{"formula": "ZrTi6Ge4", "sg": "R-3m, No. 166", "xc": "DFT (r2SCAN)", "formation energy relative to the convex hull [meV atom⁻¹]": 116, "cohesive energy (E_coh) [eV per atom]": 5.14, "electronic density of states at the Fermi level N(E_F) [per eV per atom]": 0.70, "bare electronic specific heat coefficient γ [mJ/(mol K²)]": 18.1, "theoretical density [g/cm³]": 6.07}
{"formula": "YO2", "sg": "C2/m, No. 12", "xc": "DFT (r2SCAN)", "frequency of the lowest Γ-point optical mode (negative values denote imaginary frequencies) [cm-1]": 139.0, "directionally averaged linear coefficient of thermal expansion (CTE) at room temperature [×10⁻⁶ K⁻¹]": 6.064, "Grüneisen constant γ at room temperature": 1.057, "constant-pressure heat capacity at room temperature [J/(mol K)]": 59.19, "entropy at 298.15 K [J/(mol K)]": 57.60}
{"formula": "WIr5Al4", "sg": "P4/mmm, No. 123", "xc": "DFT (r2SCAN)", "formation energy relative to the convex hull [meV atom⁻¹]": 24, "cohesive energy (E_coh) [eV per atom]": 6.66, "electronic density of states at the Fermi level N(E_F) [per eV per atom]": 0.21, "bare electronic specific heat coefficient γ [mJ/(mol K²)]": 5.1, "theoretical density [g/cm³]": 15.22, "formation energy with SOC [eV per atom]": -0.840}
{"formula": "Mg4Ni2Ga3", "sg": "C2/m, No. 12", "xc": "DFT (r2SCAN)", "formation energy relative to the convex hull [meV atom⁻¹]": 48, "cohesive energy (E_coh) [eV per atom]": 3.00, "electronic density of states at the Fermi level N(E_F) [per eV per atom]": 0.30, "bare electronic specific heat coefficient γ [mJ/(mol K²)]": 6.30, "theoretical density [g/cm³]": 4.72}
{"formula": "La2PtGa10", "sg": "I4/mmm", "xc": "DFT (r2SCAN)", "formation energy relative to the convex hull [meV atom⁻¹]": 0.0, "cohesive energy (E_coh) [eV per atom]": 3.86, "electronic density of states at the Fermi level N(E_F) [per eV per atom]": 0.21, "bare electronic specific heat coefficient γ [mJ/(mol K²)]": 6.5, "theoretical density [g/cm³]": 7.64, "formation energy with SOC [eV per atom]": -0.628}
{"formula": "GaSiP", "sg": "R3m, No. 160", "xc": "PET-OMAD-S (machine-learned potential)", "frequency of the lowest Γ-point optical mode (negative values denote imaginary frequencies) [cm-1]": 67.36, "directionally averaged linear coefficient of thermal expansion (CTE) at room temperature [×10⁻⁶ K⁻¹]": 3.731, "linear thermal expansion coefficient perpendicular to the c axis at room temperature [×10⁻⁶ K⁻¹]": 3.309, "linear thermal expansion coefficient parallel to the c axis at room temperature [×10⁻⁶ K⁻¹]": 4.576, "Grüneisen constant γ at room temperature": 0.508, "constant-pressure heat capacity at room temperature [J/(mol K)]": 64.08}
{"formula": "La3Pd4", "sg": "R-3, No. 148", "xc": "DFT (r2SCAN)", "formation energy relative to the convex hull [meV atom⁻¹]": 8, "cohesive energy (E_coh) [eV per atom]": 4.88, "electronic density of states at the Fermi level N(E_F) [per eV per atom]": 0.60, "bare electronic specific heat coefficient γ [mJ/(mol K²)]": 9.94, "theoretical density [g/cm³]": 8.50}
{"formula": "ScAlRu2", "sg": "Fm-3m, No. 225", "xc": "DFT-PBEsol", "directionally averaged linear coefficient of thermal expansion (CTE) at room temperature [×10⁻⁶ K⁻¹]": 8.974, "Grüneisen constant γ at room temperature": 1.827, "constant-pressure heat capacity at room temperature [J/(mol K)]": 95.64, "entropy at 298.15 K [J/(mol K)]": 118.08}
{"formula": "(10-10)-oriented Ag2V3S6Te surface", "sg": "P-62m, No. 189", "case": "thickness t = 9.4 Å", "xc": "PBEsol+DMFT", "linear specific heat coefficient γ [mJ/(mol K²)]": 23.16}
{"formula": "Ag2PbNiCl8", "sg": "P2/m, No. 10", "xc": "r²SCAN+U+rVV10", "formation energy relative to the convex hull [meV atom⁻¹]": 72, "electronic density of states at the Fermi level N(E_F) [per eV per atom]": 0.44, "bare electronic specific heat coefficient γ [mJ/(mol K²)]": 12.4, "theoretical density [g/cm³]": 4.40, "formation energy with SOC [eV per atom]": -0.756}
{"formula": "MgCd3Te4", "sg": "P-43m", "xc": "r²SCAN+rVV10", "volume V at room temperature [Å³ per atom]": 34.44, "theoretical density at a temperature of 300 K [g/cm³]": 5.25, "static-lattice bulk modulus [GPa]": 42, "inverse compressibility at 0 K [GPa]": 41, "inverse compressibility at room temperature [GPa]": 41, "C_p(300 K) [J/(mol K)]": 193.6}
{"formula": "Y3Ir2AuZn3", "sg": "P-62m", "xc": "DFT (r2SCAN)", "formation energy relative to the convex hull [meV atom⁻¹]": 8, "cohesive energy (E_coh) [eV per atom]": 4.57, "electronic density of states at the Fermi level N(E_F) [per eV per atom]": 0.50, "bare electronic specific heat coefficient γ [mJ/(mol K²)]": 10.71, "theoretical density [g/cm³]": 9.93, "formation energy with SOC [eV per atom]": -0.736}
{"formula": "plumbic oxide (PbO2)", "sg": "I4_1/amd, No. 141", "experimental value": "PbO2 (tetragonal, P42/mnm): standard entropy 68.6 J/(mol K) (298 K)", "xc": "DFT (r2SCAN)", "vibrational entropy at 50 K [J/(mol K)]": 9.3, "vibrational entropy at 100 K [J/(mol K)]": 26.1, "vibrational entropy at 200 K [J/(mol K)]": 54.9, "vibrational entropy at 298 K [J/(mol K)]": 77.4, "vibrational entropy at 600 K [J/(mol K)]": 124.2, "vibrational entropy at 1000 K [J/(mol K)]": 160.8}
{"formula": "V7Sn", "sg": "I4/mmm", "xc": "DFT (r2SCAN)", "formation energy relative to the convex hull [meV atom⁻¹]": 10, "cohesive energy (E_coh) [eV per atom]": 4.56, "electronic density of states at the Fermi level N(E_F) [per eV per atom]": 0.94, "bare electronic specific heat coefficient γ [mJ/(mol K²)]": 17.68, "theoretical density [g/cm³]": 6.82, "formation energy with SOC [eV per atom]": -0.064}
{"formula": "TiCuSi2", "sg": "P4/nmm, No. 129", "xc": "DFT (r2SCAN)", "formation energy relative to the convex hull [meV atom⁻¹]": 0.0, "cohesive energy (E_coh) [eV per atom]": 4.91, "electronic density of states at the Fermi level N(E_F) [per eV per atom]": 0.47, "bare electronic specific heat coefficient γ [mJ/(mol K²)]": 4.48, "theoretical density [g/cm³]": 5.12}
{"formula": "V2Fe3Al3", "sg": "Immm, No. 71", "xc": "DFT (r2SCAN)", "formation energy relative to the convex hull [meV atom⁻¹]": 64, "cohesive energy (E_coh) [eV per atom]": 4.48, "electronic density of states at the Fermi level N(E_F) [per eV per atom]": 0.50, "bare electronic specific heat coefficient γ [mJ/(mol K²)]": 9.36, "theoretical density [g/cm³]": 5.67}